Crystal & Symmetry & Theory & Result \\
\hline
Hf6RuIr5 & P2/m & DFT-r2SCAN & imaginary part of the interband dielectric function at 3 eV 14; imaginary part of the interband dielectric function at 5 eV 14 \\
Y4AsSe3 & No. 65 & DFT-r2SCAN & imaginary part of the interband dielectric function at 3 eV 2.6; imaginary part of the interband dielectric function at 5 eV 7.5 \\
ScMgRhAu & No. 216 & DFT-r2SCAN & imaginary part of the interband dielectric function at 0.5 eV 75; imaginary part of the interband dielectric function at 0.75 eV 25; imaginary part of the interband dielectric function at 1 eV 9.1; imaginary part of the interband dielectric function at 1.25 eV 6.4; imaginary part of the interband dielectric function at 1.5 eV 7.4; imaginary part of the interband dielectric function at 2 eV 5.9 \\
Y6Ir5 & No. 71 & DFT-r2SCAN & imaginary part of the interband dielectric function at 3 eV 9.9; imaginary part of the interband dielectric function at 5 eV 11 \\
ScZr2Co2 & No. 127 & DFT-r2SCAN & imaginary part of the interband dielectric function at 3 eV 15; imaginary part of the interband dielectric function at 5 eV 8.9 \\
SrAl3 & No. 59 & DFT-r2SCAN & imaginary part of the interband dielectric function at 3 eV 17; imaginary part of the interband dielectric function at 5 eV 3.3 \\
YbAgGa2 & No. 62 & DFT-r2SCAN & imaginary part of the interband dielectric function at 0.5 eV 56; imaginary part of the interband dielectric function at 0.75 eV 45; imaginary part of the interband dielectric function at 1 eV 20; imaginary part of the interband dielectric function at 1.25 eV 18; imaginary part of the interband dielectric function at 1.5 eV 22; imaginary part of the interband dielectric function at 2 eV 26 \\
CaPd3B & No. 11 & DFT-r2SCAN & imaginary part of the interband dielectric function at 0.5 eV 22; imaginary part of the interband dielectric function at 0.75 eV 30; imaginary part of the interband dielectric function at 1 eV 31; imaginary part of the interband dielectric function at 1.25 eV 28; imaginary part of the interband dielectric function at 1.5 eV 20; imaginary part of the interband dielectric function at 2 eV 16 \\
CuAu4Ga2 & No. 166 & DFT-r2SCAN & imaginary part of the interband dielectric function at 0.5 eV 127; imaginary part of the interband dielectric function at 0.75 eV 64; imaginary part of the interband dielectric function at 1 eV 32; imaginary part of the interband dielectric function at 1.25 eV 16; imaginary part of the interband dielectric function at 1.5 eV 8.9; imaginary part of the interband dielectric function at 2 eV 5.2 \\
Mg7Pd2Ag & P3m1 & DFT-r2SCAN & imaginary part of the interband dielectric function at 3 eV 5.6; imaginary part of the interband dielectric function at 5 eV 1.9 \\
Sc6C2PS3 & No. 12 & DFT-r2SCAN & imaginary part of the interband dielectric function at 0.5 eV 3.7; imaginary part of the interband dielectric function at 0.75 eV 0.94; imaginary part of the interband dielectric function at 1 eV 0.34; imaginary part of the interband dielectric function at 1.25 eV 0.15; imaginary part of the interband dielectric function at 1.5 eV 0.12; imaginary part of the interband dielectric function at 2 eV 7.0 \\
La5Ir2AuIn2 & No. 127 & DFT-r2SCAN & imaginary part of the interband dielectric function at 3 eV 14; imaginary part of the interband dielectric function at 5 eV 7.5 \\